First-principles data

Task: estimate the r2SCAN+rVV10 result for C9H5BrO2 (space group P21).
Answer: unit cell volume 364.8 Å³ and number of atoms in the cell 34

Task: estimate the r2SCAN meta-GGA result for Ba6AuScAl2Ta2O18 (space group Immm).
Answer: unit cell volume (60 atoms) 787.2 Å³ and volume per atom 13.12 Å³